Calculated properties

Formula  Symmetry  System  Method  Remark  Result
non-crystalline Hf₀.₆Al₀.₄O₀.₇₂N₀.₇₂  -  -  r2SCAN+rVV10  a learned potential made the glass  specific heat capacity in the harmonic approximation at 500 K 0.379 J/(g K); specific heat capacity in the harmonic approximation at 600 K 0.395 J/(g K)
Sr2CuInO3S  P4/nmm  +0.8% biaxial strain in the (001) plane  r2SCAN  -  E_strained − E_unstrained 1.195 meV/atom; direction-averaged in-plane stress σ_ip (positive for tension) 1.462 GPa